Computed values

| Formula | Theory | Remark | Result |
|---|---|---|---|
| ZrS2(0001)/La2SiO5(10-1) | r2SCAN+rVV10 | - | work of separation W_sep 0.341 J/m^2; minimum atom–atom distance between film and substrate 2.85 Å; interface dipole potential 0.105 eV |
| MgO(100)/Mg2NF(001) | r2SCAN+rVV10 | - | work of separation W_sep 1.93 J/m^2; minimum atom–atom distance between film and substrate 2.05 Å; interface dipole potential -0.117 eV |
| W5Si3(110)/Al2TiO5(010) | r2SCAN+rVV10 | this method failed a lab check: work of separation | work of separation W_sep 1.46 J/m^2 |
| Al(100)/HfN(100) | r2SCAN+rVV10 | - | work of separation W_sep 1.86 J/m^2; minimum atom–atom distance between film and substrate 2.23 Å; work function of Al minus that of HfN 2.28 eV |
| Nb3B4(001)/VIr3(110) | r2SCAN+rVV10 | - | work of separation W_sep 5.11 J/m^2; minimum atom–atom distance between film and substrate 2.38 Å; work function of Nb3B4 minus that of VIr3 -0.610 eV |
| HoRh(100)/TiSi(110), lattice match 4 | r2SCAN+rVV10 | - | work of separation W_sep 4.07 J/m^2; minimum atom–atom distance between film and substrate 2.31 Å; work function of HoRh minus that of TiSi 0.0855 eV |
| CoSi2(111)/cubic ZnS(111)A, lattice match 2 | r2SCAN+rVV10 | this method failed a lab check: work of separation | work of separation W_sep 1.11 J/m^2 |
| Ba2TiO4(001)/FeSi2(110) | r2SCAN+rVV10 | - | work of separation W_sep 1.34 J/m^2; minimum atom–atom distance between film and substrate 1.76 Å; interface dipole potential -3.13 eV |
| NdCd(111)/Tl(0001) | r2SCAN+rVV10 | - | work of separation W_sep 1.75 J/m^2; minimum atom–atom distance between film and substrate 3.08 Å; work function of NdCd minus that of Tl -1.14 eV |
| V2MoO8(010)/tetragonal HfO2(101) | r2SCAN+rVV10 | - | work of separation W_sep 1.57 J/m^2; minimum atom–atom distance between film and substrate 1.83 Å; interface dipole potential 0.607 eV |
| GaP(100)/Y2MoO6(100) | r2SCAN+rVV10 | - | work of separation W_sep 0.735 J/m^2; minimum atom–atom distance between film and substrate 1.96 Å; interface dipole potential 0.904 eV |
| La2Si2O7(011)/WS2(0001) | r2SCAN+rVV10 | - | work of separation W_sep 0.34 J/m^2; minimum atom–atom distance between film and substrate 3.11 Å; interface dipole potential -0.46 eV |
| NdSb(100)/CoSi(100) | r2SCAN+rVV10 | - | work of separation W_sep 2.24 J/m^2; minimum atom–atom distance between film and substrate 2.61 Å; work function of NdSb minus that of CoSi -0.64 eV |
| NaTmS2(10-14)/CuGaSe2(110), lattice match 2 | r2SCAN+rVV10 | - | work of separation W_sep 0.612 J/m^2; minimum atom–atom distance between film and substrate 2.31 Å; interface dipole potential -1.52 eV |
| Fm-3m BaF2(111) on F-43m ZnS(111)A, fit 2 | r2SCAN+rVV10 | - | work of separation W_sep 0.591 J/m^2; minimum atom–atom distance between film and substrate 2.15 Å; interface dipole potential -1.24 eV |
| Li(111)/Pa(110) | r2SCAN+rVV10 | - | work of separation W_sep 1.46 J/m^2; minimum atom–atom distance between film and substrate 3.11 Å; work function of Li minus that of Pa -0.747 eV |
| Nb4AlC3(0001)/Zr3Al3C5(0001) | r2SCAN+rVV10 | - | work of separation W_sep 3.16 J/m^2; minimum atom–atom distance between film and substrate 2.67 Å; work function of Nb4AlC3 minus that of Zr3Al3C5 1.80 eV |
| cubic CdS(110)/Sr2NI(10-14) | r2SCAN+rVV10 | - | work of separation W_sep 0.691 J/m^2; minimum atom–atom distance between film and substrate 2.29 Å; interface dipole potential 1.42 eV |
| V2O5(001)/ZnSnSb2(101) | r2SCAN+rVV10 | - | work of separation W_sep 0.70 J/m^2; minimum atom–atom distance between film and substrate 1.89 Å; interface dipole potential 2.56 eV |
| P42/mcm AgTaF6(001) on R-3c Al2O3(01-12) | r2SCAN+rVV10 | - | work of separation W_sep 1.04 J/m^2; minimum atom–atom distance between film and substrate 1.99 Å; interface dipole potential -1.43 eV |
| Im-3m Li(100) on I4/mmm Gd2BiO2(101), fit 4 | r2SCAN+rVV10 | - | work of separation W_sep 1.60 J/m^2; minimum atom–atom distance between film and substrate 1.81 Å; work function of Li minus that of Gd2BiO2 -0.658 eV |
| rhombohedral Al2O3(0001)/Mg3Sb2(10-11) | r2SCAN+rVV10 | - | work of separation W_sep 1.75 J/m^2; minimum atom–atom distance between film and substrate 2.00 Å; interface dipole potential 0.487 eV |
| ScVO4(101)/Ga2AsP(001) [zincblende (100)] | r2SCAN+rVV10 | - | work of separation W_sep 0.913 J/m^2; minimum atom–atom distance between film and substrate 1.94 Å; interface dipole potential -1.11 eV |
| I-42d CdSnP2(110) on P-4m2 AlInP2(100) [zincblende (110)] | r2SCAN+rVV10 | - | ideal work of separation 1.91 J/m^2; d_min across the interface 2.33 Å; interface dipole energy -0.13 eV |